DFT results

* Cu3GeO2(PO4)2 (P2_1/m): DFT (r2SCAN) total magnetic moment per atom 0.0 μ_B/atom
* CaMgPuN3 (P21/m): DFT (r2SCAN) calculated Eg 0.0 eV